DFT results

Sr3As2P (P-62m) by TM => unit-cell volume (12 atoms) 353.9 Å³
Sc₂FeCoRh₂ (C2/m) by PBE => unit-cell volume 183.5 Å³, number of formula units Z 2
Pd₂Cd₅ (Ibam) by r²SCAN => conventional cell volume 535.9 Å³, number of formula units Z 4
AlNbCSi (R3m) by optB88-vdW => conventional cell volume (hexagonal axes) 162.7 Å³, number of formula units Z 3
In₃AlP₃Bi (Cm) by r²SCAN => unit cell volume 431.0 Å³, number of atoms in the cell 16
NdAlBi₂ (Cmcm) by r2SCAN+rVV10 => volume of the unit cell (16 atoms) 469.3 Å³
NbP (F-43m) by revPBE => unit cell volume (8 atoms) 176.6 Å³, volume per atom 22.08 Å³
SnSiGe2 (Pm) by GFN1-xTB (tight binding) => unit cell volume 302.8 Å³, number of formula units Z 3
Xe (Fm-3m) by r2SCAN+D4 => unit cell volume (4 atoms) 249.2 Å³, volume per atom 62.30 Å³
InGa₃Se₄ (P3m1) by PBE+D3(BJ) => unit-cell volume 204.8 Å³, number of formula units Z 1
W7Co6 (R-3m) by PBE => unit cell volume (hexagonal axes) 518.3 Å³, number of atoms in the cell 39
HfZrSn (P-62m) by PET-OMat-S (machine-learned potential) => volume of the unit cell (9 atoms) 205.1 Å³, volume per atom 22.79 Å³
Pb₃HfTi₂O₉ (Pmm2) by MACE-MPA-0 (machine-learned potential) => unit cell volume (15 atoms) 208.6 Å³
Cs2PtSTe (Imm2) by HSE06 => volume of the unit cell (Z = 2) 341.0 Å³
VBO₄ (C222₁) by r2SCAN+U => unit cell volume (24 atoms) 327.1 Å³, volume per atom 13.63 Å³
pyrite-type OsSe₂ by PBE => unit cell volume 216.3 Å³, number of formula units Z 4